According to r²SCAN+rVV10, C6H12O14P2Zn (space group P-1) has a mean electron mass of 4.10 electron masses. At the AK13 level, WCa3O6 (space group C2/m) (remark: doubtful) shows a mean electron mass of 1.53 electron masses. At the r²SCAN+rVV10 level, PrLa2Rb3Te6 (space group C2/m) shows a mean electron mass of 0.56 electron masses. According to r²SCAN+rVV10, Na2TlAgBr6 (space group R3) has a mean electron mass of 0.50 electron masses. At the DFT-r2SCAN level, Cs2Cu2F7 (space group C2/m) shows a mean electron mass of 31.00 electron masses. At the DFT-r2SCAN level, AmB4O8 (space group C2/c) shows a mean electron mass of 15.00 electron masses. According to DFT-r2SCAN, Li8PuO6 (space group R-3) has a mean electron mass of 7.70 electron masses. At the r²SCAN+rVV10 level, Sr3KBr7 (space group Cmcm) shows a mean electron mass of 0.41 electron masses. At the DFT-r2SCAN level, Na3CeSb2S6 (space group C2/m) shows a mean electron mass of 1.80 electron masses. At the DFT-r2SCAN level, HgSr2F6 (space group Immm) shows a mean electron mass of 0.76 electron masses. At the r²SCAN+D3(BJ) level, ScSbSe3 (space group P21/m) (+1.6% biaxial strain in the (001) plane, other dimensions held) shows a mean electron mass of 0.70 electron masses. At the GLLB-SC level, CdHgZn2Te4 (space group Pm) (+2.4% biaxial strain in the (001) plane) shows a mean electron mass of 0.05 electron masses.